[r²SCAN] FePd5 in Cmmm: conventional cell volume = 174.8 Å³, number of formula units Z = 2
[PBEsol] NiCrF4 in Cmmm (remark: not the ground state): conventional cell volume = 137.4 Å³, number of atoms in the cell = 12
[MACE-MPA-0 (machine-learned potential)] Ru2LaKO6 in Imm2: conventional cell volume = 249.9 Å³, number of atoms in the cell = 20, volume per atom = 12.50 Å³
[rev-vdW-DF2] Sn2NaAs2 in R-3m: conventional cell volume (hexagonal axes, 15 atoms) = 392.7 Å³